| Crystal | Symmetry | Method | Result |
|---|---|---|---|
| Ba2LaIrO6 | C2/m | DFT (r2SCAN) | conventional cell volume 314.8 Å³; number of formula units Z 2 |
| Cd3Se2Te | Pmm2 | DFT (PBEsol) | conventional cell volume (Z = 2) 360.5 Å³ |
| CuMg2Se6 | Pbca | r2SCAN+rVV10 | conventional cell volume 762.8 Å³; number of formula units Z 4 |
| CaZnAl | C2/m | GAM | conventional cell volume (Z = 4) 254.0 Å³; volume per atom 21.16 Å³ |
| ReTcO6 | Fm-3m | DFT (r2SCAN) | conventional cell volume (Z = 4) 418.6 Å³ |
| Ta3GaB3 | Imm2 | DFT (PBEsol) | conventional cell volume (Z = 2) 168.5 Å³ |
| CdP2H4 | I-42d | r2SCAN+rVV10 | conventional cell volume 489.4 Å³; number of atoms in the cell 28; volume per atom 17.48 Å³ |
| YCuOTe | P4/nmm | DFT (PBEsol) | conventional cell volume (8 atoms) 144.0 Å³ |
| Sc6InGa | Pm-3 | DFT (r2SCAN) | conventional cell volume 176.8 Å³; number of formula units Z 1 |
| Al | Fm-3m | PET-OMAD-S (machine-learned potential) | conventional cell volume 64.72 Å³; number of atoms in the cell 4 |
| Hg2As3Br | C2/c | PET-MAD-S 1.6+D3(BJ) (machine-learned potential) | conventional cell volume 610.9 Å³; number of atoms in the cell 24 |
| CuIn2Sb2 | P21/c | DFT (r2SCAN) | conventional cell volume (Z = 2) 243.8 Å³ |